(100)-oriented AlPt7Ge2 surface (I4/mmm), 4.0 Å thick film | DFT-PBEsol | density of states within about 0.2 eV of the Fermi level 0.611 states/eV per atom
VSn2S6 (C2/m) | DFT-r2SCAN | density of states within about 0.2 eV of the Fermi level 0.137 states/eV per atom | spin polarisation near the Fermi level 82.18 % | largest spin moment on one atom 1.129 μB
Al2Co5Ti3 (P4/mmm) | WC | density of states within about 0.2 eV of the Fermi level 0.724 states/eV per atom | spin polarisation near the Fermi level 12.78 % | largest spin moment on one atom 0.886 μB
ZrNbCN (R3m) | r2SCAN+SOC | density of states within about 0.2 eV of the Fermi level 0.326 states/eV per atom | mean Fermi velocity 6.699 10⁵ m/s
CrCoF6 (R-3) | MVS (remark: not the ground state) | density of states within about 0.2 eV of the Fermi level 1.333 states/eV per atom | spin polarisation near the Fermi level 1.90 % | largest spin moment on one atom 3.196 μB
Zn2PbHgTe4 (C2/m) | DFT (LDA) | density of states within about 0.2 eV of the Fermi level 0.342 states/eV per atom
RuCrZrTa (P4mm) | DFT-HSE06 | density of states within about 0.2 eV of the Fermi level 0.333 states/eV per atom | spin polarisation near the Fermi level -67.29 % | largest spin moment on one atom 1.963 μB
laitakarite (Bi4Se2S) | HISS | density of states within about 0.2 eV of the Fermi level 0.062 states/eV per atom
CoPt2 (P-62m), (10-10) surface, 18.9 Å film | DFT (LDA) | density of states within about 0.2 eV of the Fermi level 1.179 states/eV per atom | spin polarisation near the Fermi level -57.17 % | largest spin moment on one atom 1.991 μB
distrontium cuprate (Immm), +3% biaxial (100) strain at constant perpendicular cell length | DFT-r2SCAN | density of states within about 0.2 eV of the Fermi level 0.122 states/eV per atom | energy relative to the unstrained cell 21.76 meV/atom | mean in-plane stress, positive in tension 7.663 GPa
Mo5Ta2Nb (I4/mmm) | r2SCAN+SOC | density of states within about 0.2 eV of the Fermi level 0.475 states/eV per atom
RuRbCs2F6 (I4/m) | optB88-vdW | density of states within about 0.2 eV of the Fermi level 0.820 states/eV per atom | spin polarisation near the Fermi level -99.98 % | largest spin moment on one atom 0.798 μB